Calculated properties

According to r²SCAN, Al1 Pd6 in R-3m, rhombohedral has a palladium 4d occupation number per atom of 9.3, a palladium 4d band centre (filled states only, Fermi level at zero) of -2.49 eV, an aluminum 3p occupation number per atom of 1.9 and an aluminum 3p band centre (filled states only, Fermi level at zero) of -3.72 eV. According to r2SCAN+U, La11 O26 V4 in P-1, triclinic has a G of 40.6 GPa, a tensile modulus of 106 GPa, a lateral contraction ratio ν of 0.31, a mass density of 5.43 g/cc, a bulk modulus of 91.8 GPa and a universal elastic anisotropy index of 0.33. According to r²SCAN, Cs1 Cu1 O8 Ru2 in R-3, rhombohedral has a magnetisation μ_0M of 0.11 T and a spin polarization P at the Fermi energy of 100 %. At the r²SCAN level, K2MgH4 in I4/mmm (at 300 K) shows a phonon frequency at which cumulative κ_lat reaches 50% of the total of 62 cm^-1 and a phonon frequency at which cumulative κ_lat reaches 90% of the total of 124 cm^-1. According to PET-MAD-S 1.6+D3(BJ) (machine-learned potential), Br6 In2 Ra1 in R3, rhombohedral has a softest optical mode frequency at q = 0 (negative if unstable) of 15.90 cm^-1. At the r2SCAN with spin–orbit coupling level, p-type carriers in Pd4 Sb4 Ti1 Zr2 in I-42m, tetragonal (remark: The undoped crystal's own electrons and holes change the coefficient by 10 μV/K or more up to 10¹⁸ per cm³ at 600 K and up to 10¹⁹ at 900 K, and the second set's often at heavier doping and lower temperature too. Those values hang on the gap, and on giving electrons and holes the same relaxation time. HSE06 gives these bands a gap of 0.79 eV) shows a (S²σ/τ)_max at T = 300 K subject to abs(S) ≥ 100 μV/K of 9.5 ×10¹⁰ W/(m K² s). According to r²SCAN, In2GaSn in Fm-3m has a L* of 96, an a* value of 0.00, a yellowness (b*) of 0.00 and a CIELAB chroma C* of 0.00. According to GGA-PBEsol, Hf3 V1 in Fm-3m, cubic has an average volume per atom of 19 A^3/atom. According to r2SCAN with spin–orbit coupling, Y2MnFe in R3m has a Fe orbital moment for magnetization along the a axis of 0.049 μ_B. At the r²SCAN level, LaNiCu2 in R3m shows a formation energy of -0.2 eV per atom. According to r²SCAN, Cu3 Ga4 Ti1 in P4/mmm, tetragonal has an average DOS within approximately ±0.2 eV of the Fermi level of 0.475 states/eV per atom. At the SCAN level, Ag1 Cl6 I1 in Fm-3m, cubic (remark: doubtful: the gap is so narrow that the bands may be crossed or inverted) shows a theoretical energy gap of 0.1 eV. According to SevenNet-l3i5 (machine-learned potential), Ga2 Sb1 Y1 in P4/mmm, tetragonal has an average volume per atom of 23 A^3/atom. At the r2SCAN+U level, Ba2CuZnCr2F14 in C2/c shows a Cr–F nearest-neighbor distance of 1.89 angstrom, a Cu–F nearest-neighbor distance of 1.91 angstrom, a Zn–F nearest-neighbor distance of 2.09 angstrom and a Ba–F nearest-neighbor distance of 2.63 angstrom. According to r2SCAN with HSE06 band edges, Te on S's site in Cu2Ga2TeS3 in C2 (site 4c at 0.25 0.28 0.75, in the growth that favours it most) has a ΔH_f (E_F = E_VBM + E_g/2) of 0.17 eV. According to HSE, NaLuTe2 in P-3m1 has a theoretical direct band gap of 2.85 eV, a theoretical SOC-corrected band gap of 1.56 eV and a theoretical smallest direct gap including spin–orbit coupling (SOC) of 2.48 eV. At the r²SCAN level, PdSnS in P213 shows an average volume per atom of 20 A^3/atom. According to r2SCAN+rVV10, C6H11NO2 in P21/c, monoclinic has a nitrogen 2p occupation number per atom of 3.7 and a DOS-weighted average of E − E_VBM over occupied N 2p states of -4.88 eV. At the r²SCAN level, the (11-3) surface of Ca3LaHfTaO9 in P21/c shows a surface energy per unit area of 1.3 J/m2. According to r²SCAN, Mg2 Sn1 Y1 in P4/mmm, tetragonal has a plasma frequency ω_p of 4.75 eV, an rms band velocity at the Fermi level of 8.09 ×10⁵ m/s, a resistivity–mean free path product (ρλ) of 18.1 ×10⁻¹⁶ Ω m², a smallest intraband plasma frequency of 4.49 eV, a largest principal plasma frequency of 4.88 eV and a product of resistivity and electron mean free path along the most favourable axis of 17.5 ×10⁻¹⁶ Ω m². At the r²SCAN level, O6 Sn1 W1 Zn1 in P-31c, trigonal shows an electron density-of-states effective mass of 2.3 m₀, a conduction band effective density of states N_c at 300 K of 9e+19 cm^-3, an energy separation to the next conduction band of 0.30 eV, an effective hole mass of 3.0 m₀, a hole DOS mass m_dh of 12 m₀ and an effective density of states in the valence band at 300 K of 1.1e+21 cm^-3. At the r²SCAN level, amorphous Ni63Si28Cu9 (remark: a learned potential made the glass; some cells are partly ordered) shows a harmonic specific heat at 100 K of 0.242 kJ/(kg K), a harmonic specific heat at 150 K of 0.337 kJ/(kg K), a harmonic specific heat at 200 K of 0.390 kJ/(kg K), a harmonic specific heat at 250 K of 0.422 kJ/(kg K), a harmonic specific heat at 300 K of 0.441 kJ/(kg K) and a harmonic specific heat at 400 K of 0.463 kJ/(kg K). According to r²SCAN, Ag1 Al1 Au1 in P-6m2, hexagonal has a silver 4d occupation number per atom of 9.8, a silver 4d band centre (filled states only, Fermi level at zero) of -5.38 eV, a gold 5d occupation number per atom of 9.7, a gold 5d band centre (filled states only, Fermi level at zero) of -5.53 eV, an aluminum 3p occupation number per atom of 2.5 and an aluminum 3p band centre (filled states only, Fermi level at zero) of -4.13 eV. At the r²SCAN level, Ga2 Sc1 Y1 in Amm2, orthorhombic shows a log-log slope of magnetic moment versus volume of 0.10 and a bulk modulus of 75.8 GPa.